ordered Hf1.5Zr1.5Pt2Ni (space group Pm), 1/1 SL by HSE06 => density of states within about 0.4 eV of the Fermi level 0.519 states/eV per atom
ScCoC2 (space group P4/nmm) by r2SCAN => highest mode slope 4.3 cm-1/GPa, highest mode Gruneisen parameter 0.77, least Gruneisen parameter of modes from 50 cm-1 0.67, bulk modulus 215 GPa
Ba8Ag2Ga (space group C2/m) by r2SCAN => volume 45.3 Å³ per atom
TaVO5 (space group Pnma), Ta 4f core level, reference: tantalum, in space group 229 by r2SCAN => binding energy from the valence band top 23.70 eV, binding energy shift 2.10 eV, initial state part of the shift 0.28 eV, screening part of the shift 1.82 eV
K3AuH4 (space group Pmmn) by r2SCAN shifted to the HSE06 gap => onset of direct absorption at 1 per μm 3.16 eV, calculated onset above band gap 0.14 eV, onset of direct absorption at 10 per μm 3.48 eV, direct absorption at 589 nm 0.00 per μm, efficiency of an ideal solar cell 0.5 μm thick by direct absorption 2.9 %
Ni2Pt3 (space group P-1) by r2SCAN => mean energy of a set of vacancies 1.14 eV
CrNi4Cu (space group P4/mmm) by r2SCAN => interband ε2 (3 eV) 14, interband ε2 (5 eV) 7.1
ScPt2Ga2 (space group P21/m) by r2SCAN => field gradient Vzz (Sc) 5.92 ×10²¹ V/m², field gradient's asymmetry (Sc) 0.04, quadrupole coupling size (Sc) 31.5 MHz, highest NQR line (Sc) 6.74 MHz
brookite TiO2 (space group Pbca), V on Ti's site by r2SCAN with HSE06 band edges => zero phonon line (hole capture at charge 0) 2.41 eV, relaxation energy (hole capture at charge 0) 0.73 eV, mean phonon energy (hole capture at charge 0) 79 meV, lower bound on the Huang Rhys factor (hole capture at charge 0) 9.2, emission peak if radiative (hole capture at charge 0) 1.68 eV
Sr3MnV2O8 (space group P21) by r2SCAN+U => bulk modulus 136 GPa
NaTaO3 (space group R3c) by HSE06 => calculated band gap 3.92 eV [experiment: NaTaO3 (perovskite): band gap = 4.0 eV (approximate value)]
CaAl3C3 (space group P63/mmc) by r2SCAN, for the best-conducting or the mean polarisation => energy of the lowest plasmon for the best-conducting or the mean polarisation 1.73 eV